formula  space group  method  volume of the unit cell [Å³]  number of formula units Z
tetragonal Sn2Pd2Eu  P4/nmm  DFT (PBEsol)  220.0  2